Computed values

Formula & Space group & Theory & Remark & Magnetic moment [μB per formula unit] \\
\hline
Mg$_7$Si$_8$O$_{22}$(O$_2$) & No. 12 & r2SCAN & - & 0.00 \\
MnPd$_2$PtNi$_4$ & No. 123 & PBEsol & another spin order may be lower & 6.77 \\
TiTaFeCoAs$_2$ & No. 11 & r2SCAN & - & 0.00 \\
Sc$_{10}$As$_3$Te$_3$ & No. 189 & r2SCAN & - & 0.00 \\
Ge7Si25 & P1 & r2SCAN & - & 0.00 \\
copper metavanadate & No. 2 & r²SCAN+U+rVV10 & - & 0.00 \\
1T-vanadium diselenide & - & r2SCAN & - & 1.09 \\
scheelite-type lithium scandium tetrafluoride & - & r2SCAN & - & 0.00 \\
YScCu$_2$Zn & No. 136 & r2SCAN & - & 0.24 \\
SrFeIrSe$_6$ & No. 149 & PBEsol+SOC & another spin order may be lower & 1.11 \\
USbTe & No. 129 & LDA (VWN) & - & 2.48 \\
CdAl$_2$SeS$_3$ & No. 166 & r2SCAN & - & 0.00 \\
MnFeP2Te6 & R3 & r²SCAN+rVV10 & another spin order may be lower & 5.29 \\
Ca$_2$TiTcO$_6$ & No. 14 & HSE06 & - & 0.00 \\
MnFe$_2$Pt & No. 25 & PBE & another spin order may be lower & 9.21 \\
potassium nitrate & No. 59 & r2SCAN & - & 0.00 \\